TaVSn (Imma, no. 74) / GGA-PBEsol / bulk modulus 174 GPa
Cr3VO6 (R32) / r2SCAN+U+rVV10 / bulk modulus 236 GPa
CoRhIrPt (P4mm, no. 99) / r²SCAN / bulk modulus 270 GPa
YMg7 (I4/mmm, no. 139) / r²SCAN / bulk modulus 41 GPa
Nb4C2SbP (P-6m2, no. 187) / r²SCAN / bulk modulus 203 GPa
TaTeSe (P21/m, no. 11) / r2SCAN+rVV10 / bulk modulus 34 GPa
V2W3O12 (Pbcn, no. 60) / GGA-PBEsol / bulk modulus 64 GPa
Tl4SnSe3 (I4/mcm, no. 140) / r2SCAN+rVV10 / bulk modulus 40 GPa
ordered Mg0.5Hg0.5S (I-42d, no. 122) / r²SCAN / bulk modulus 59 GPa
monoclinic Li2ZrO3 / r²SCAN / bulk modulus 110 GPa
LaB2C2 (I4/mcm, no. 140) / r²SCAN / bulk modulus 169 GPa
Sr6Bi3O2 (I4/mmm, no. 139) / r2SCAN+rVV10 / bulk modulus 42 GPa